formula; functional; εs
beta-Zr₂N₂S; r²SCAN; 21.7